First-principles data

According to GFN1-xTB (tight binding), monoclinic Se$_{5}$TeW$_{3}$ (Cm, No. 8) (remark: doubtful: it relaxed to a cell whose proportions differ from the given one's by over 8%) has a volume of the unit cell of 338.7 Å³ and a number of atoms in the cell of 18.